- RhPt2Sn [P4/mmm, No. 123], uniaxial strain ∥ [110]: +1.2%: PET-OMat-S (machine-learned potential) softest optical mode frequency at q = 0 (negative if unstable) 87.55 1/cm
- NaCl-type KI(110) grown on cubic In2O3(110): r²SCAN+rVV10 with HSE06 band edges valence-band edge of KI above that of In2O3 0.57 eV, conduction-band edge of KI above that of In2O3 2.68 eV
- quartz-type gallium(III) arsenate: r²SCAN+D4 bulk modulus K 40 GPa
- C14H12INTe [P-1]: r²SCAN+rVV10 V/N 11.6 Å3/atom
- Sc6PtCu5 [Cmmm, No. 65]: r²SCAN average Bader charge of Sc 1.53 e, average Bader charge of Pt -2.25 e, average Bader charge of Cu -1.38 e
- CaRh2Ga3 [Cmcm, No. 63], Ca 2p3/2 core level: HSE Fermi-referenced EB 345.22 eV
- CoFeAlO4 [P4122, No. 91]: r²SCAN+U bulk modulus K 196 GPa
- MgPd4Al3 [P4/mmm, No. 123]: r²SCAN calculated band gap 0.00 eV